First-principles data

compound	space group	case	functional	remark	result	experimental value
scheelite-type BaWO4	I41/a	ion: H, by: interstitial	the learned potential PET-MAD (on structures that it relaxed and DFT didn't)	-	migration energy of interstitial hydrogen from a machine-learned potential 0.22 eV	-
YAgSe2	R-3m	-	r2SCAN+rVV10	-	mass density 6.20 g cm⁻³; crystal binding energy relative to isolated atoms 4.62 eV/atom	YAgSe2 (orthorhombic, AgErSe2 type, P212121): density 5.79 g/cm³ (X-ray density)
ZnBe(SeCN)4	I-4	-	DD-RSH-CAM with spin-orbit coupling	-	theoretical excess of the smallest direct bandgap over the fundamental bandgap at the DD-RSH-CAM level 0.36 eV	-
UAu2Bi7	C2/m	-	r2SCAN meta-GGA	-	volume per atom 32.8 Å³ per atom	-
LiBe2BO4	I-42m	-	r2SCAN meta-GGA	-	volume per atom 6.9 Å³ per atom	-
B2 MgPd	-	(001) plane strained biaxially by +2%, remaining dimensions unchanged	PET-OMAD-S (machine-learned potential)	-	strain-induced change in total energy 7.035 meV per atom; average of the two in-plane principal stresses (tension taken as positive) 3.470 GPa	-
La7Lu	Fm-3m	-	a learned potential, quasi-harmonic to first order, on a structure that the potential relaxed and DFT didn't	-	thermal expansion coefficient along the c axis at 300 K from a machine-learned potential 6.6 10⁻⁶/K	-
YCdAl2	P4/mmm	-	r2SCAN meta-GGA	-	mass density 5.13 g cm⁻³; E_compound − E_competing phases 74 meV per atom; crystal binding energy relative to isolated atoms 3.46 eV/atom; density of states at the Fermi level 0.29 per eV per atom	-
Lu3Pu2B4	P-3m1	-	GGA-PBE	-	magnetization M 0.00 μB/atom	-
Li5Sn	Immm	-	r2SCAN meta-GGA	-	magnetization M 0.00 μB/atom	-
Lu2TeO6	P42/mnm	-	HSE06 hybrid DFT	-	volume per atom 13.1 Å³ per atom	-
GdPd5Cd4	P4/m	-	r2SCAN meta-GGA	-	formation enthalpy -0.54 eV/atom	-
Li2Be2O3	C2/m	-	r2SCAN meta-GGA	without LO-TO splitting	highest Γ-point phonon frequency 908 cm-1	-
silicon containing 10^19.45 indium atoms per cm³ and grown at 900 °C	-	-	VASP (PBEsol with hybrid band edges)	in holes, at the solubility limit	log₁₀ of the upper limit on doping in cm⁻³ 16.20	-
Th2CN	I41/amd	(101) facet	r2SCAN meta-GGA	-	WF 1.81 eV	-
Ga5NP3As	Imm2	-	PET-OMat-S (machine-learned potential)	-	volume per atom 19.3 Å³ per atom	-
LiPdBi	F-43m	-	isotropic Eliashberg theory in PBEsol	-	isotropic Eliashberg T_c 0.9 K	-
K4SeS	R-3m	-	r2SCAN meta-GGA	-	volume per atom 35.8 Å³ per atom	-
RbKI2	Fm-3m	-	r2SCAN+rVV10	-	theoretical bandgap 4.12 eV	-
BaLa2Cu6	P6/mmm	-	r2SCAN meta-GGA	-	magnetization M 0.00 μB/atom	-
W2SeTe3	Pm	isolated sheet, 1-layer-thick film	PBE+D3(BJ)	-	cleavage energy 0.63 J/m2	-
Ba2OI2	Ibam	-	an independent-particle absorption spectrum (r2SCAN+rVV10, shifted to HSE06's gap)	-	optical birefringence at 589 nm 0.021; n at 589 nm 1.98; theoretical absorption onset relative to the band gap 0.86 eV	-
YFeH3	Pm-3m	-	GGA-PBE	-	largest local moment 1.44 Bohr magnetons; volume magnetization μ_0M 0.00 T; magnitude of the spin polarisation P at the Fermi energy 0.0 %; FM stabilisation energy against the most favourable competing order -113 meV per magnetic atom	-
fcc Ca	Fm-3m	at 0.5 GPa	GGA-PBE	-	DOS near E_F (about ±0.2 eV) 1.156 states/eV per atom; average electron speed at the Fermi level 3.819 10⁵ m/s; ħω_p (directional average) 4.419 eV; directionally averaged resistivity–mean free path product 11.19 10⁻¹⁶ Ω m²	-